[harmonic phonons in HSE06 (as a correction to r2SCAN's)] Li4TaNb3O12 (space group R3): root-mean-square displacement of Li along one axis at 298 K by HSE06 = 0.124 Å, mean frequency of Li's vibrations by HSE06 = 320 cm⁻¹